First-principles data

When Pt1 Rh9 V2 (space group P4/mmm, no. 123) is calculated with r²SCAN, the elastic constant C11 is 420 GPa, the elastic constant C12 is 213 GPa, the elastic constant C13 is 198 GPa, the elastic constant C33 is 431 GPa, the elastic constant C44 is 181 GPa and the elastic constant C66 is 209 GPa.
We ran r²SCAN on Cu1 In1 S3 Zr1 (space group P21/m, no. 11) and found that its elastic constant C46 is 5.1 GPa.
When B1 Br1 N2 Sr2 (space group R-3m, no. 166) is calculated with r²SCAN, the elastic constant C11 is 84.4 GPa, the elastic constant C12 is 38.0 GPa, the elastic constant C13 is 30.3 GPa, the elastic constant C33 is 77.4 GPa, the elastic constant C44 is 11.4 GPa and the elastic constant C14 is 3.6 GPa.
When Ag2 Au1 Zn2 (space group C2/m, no. 12) is calculated with r²SCAN (remark: elastically unstable), the elastic constant C44 is 46.3 GPa, the elastic constant C55 is 39.3 GPa, the elastic constant C66 is 3.5 GPa, the elastic constant C15 is 6.6 GPa, the elastic constant C25 is 15.8 GPa and the elastic constant C35 is -16.9 GPa.
When Y2Ni3ZnGa4 (space group P-4m2) is calculated with r²SCAN, the elastic constant C11 is 159 GPa, the elastic constant C12 is 76.5 GPa, the elastic constant C13 is 98.4 GPa, the elastic constant C33 is 157 GPa, the elastic constant C44 is 47.0 GPa and the elastic constant C66 is 35.2 GPa.
When manganese(II) sulfite (space group P21/c, no. 14) is calculated with r2SCAN+U, the elastic constant C46 is 3.1 GPa.
When Al1 Co2 Ga1 Ir2 Ti2 (space group P-4m2, no. 115) is calculated with r²SCAN, the elastic constant C11 is 362 GPa, the elastic constant C12 is 99.5 GPa, the elastic constant C13 is 167 GPa, the elastic constant C33 is 293 GPa, the elastic constant C44 is 130 GPa and the elastic constant C66 is 65.1 GPa.
We ran r²SCAN on Co2 Rh1 Ta1 (space group P4/mmm, no. 123) and found that its elastic constant C11 is 352 GPa, its elastic constant C12 is 231 GPa, its elastic constant C13 is 182 GPa, its elastic constant C33 is 232 GPa, its elastic constant C44 is 172 GPa and its elastic constant C66 is 146 GPa.
We ran r²SCAN on La15GdO24 (space group C2) and found that its elastic constant C44 is 51.8 GPa, its elastic constant C55 is 34.7 GPa, its elastic constant C66 is 48.6 GPa, its elastic constant C15 is 0.1 GPa, its elastic constant C25 is 0.0 GPa and its elastic constant C35 is 0.0 GPa.
When O7 Sn1 Ti2 Zn2 (space group Cmcm, no. 63) is calculated with r²SCAN, the elastic constant C11 is 142 GPa, the elastic constant C12 is 67.8 GPa, the elastic constant C13 is 70.6 GPa, the elastic constant C22 is 72.8 GPa, the elastic constant C23 is 24.8 GPa and the elastic constant C33 is 137 GPa.
When Pt1 Tl2 (space group I4/mcm, no. 140) is calculated with r²SCAN, the elastic constant C11 is 101 GPa, the elastic constant C12 is 62.0 GPa, the elastic constant C13 is 51.9 GPa, the elastic constant C33 is 144 GPa, the elastic constant C44 is 16.2 GPa and the elastic constant C66 is 25.8 GPa.
We ran r2SCAN+U on Cr4 Fe1 Mg1 O8 (space group Cm, no. 8) and found that its elastic constant C44 is 63.4 GPa, its elastic constant C55 is 67.7 GPa, its elastic constant C66 is 72.9 GPa, its elastic constant C15 is -12.7 GPa, its elastic constant C25 is 22.0 GPa and its elastic constant C35 is 9.5 GPa.